| compound | space group | method | remark | result |
|---|---|---|---|---|
| MnAuZn | Pnma, orthorhombic | DFT (r2SCAN) | - | total spin moment 4.21 μB per formula unit |
| TaOs | Pm-3m | DFT (r2SCAN) | - | net moment 0.00 μB/formula unit |
| YCo₂SiAs | I4mm, tetragonal | mBEEF | another spin order may be lower | total magnetic moment 1.37 μB per formula unit |
| ScAgCdP2 | P3m1 | r²SCAN+rVV10 | - | total magnetic moment 0.00 μB per formula unit |
| Cs₂TlBiF₆ | Fm3̄m, cubic | r²SCAN+rVV10 | - | net magnetic moment per formula unit 0.00 μB |
| Cs₂CoF₅ | Cmmm, orthorhombic | hybrid DFT (HSE06) | - | net magnetic moment 0.00 μB per formula unit |
| IrPd₁₁Au₄Sn₁₀Sb₆ | P3̄m1, trigonal | DFT-LDA | - | total spin moment 0.00 μB/formula unit |
| BaCuCoAs₂ | F222, orthorhombic | DFT (PBEsol) | - | magnetic moment per formula unit 0.00 μB |
| In₁₂AlP₁₃ | R3, rhombohedral | hybrid DFT (HSE06) | - | magnetic moment per formula unit 0.00 μB |
| Cs₄ZrTe₃Se | R3c, rhombohedral | r²SCAN+rVV10 | - | magnetic moment 0.00 μB/formula unit |
| ScCu₂Si₂ | I4/mmm, tetragonal | DFT (r2SCAN) | - | magnetic moment 0.00 μB/formula unit |
| La2MnSbO7 | Imma | PBE+U | - | magnetic moment 4.00 μB per formula unit |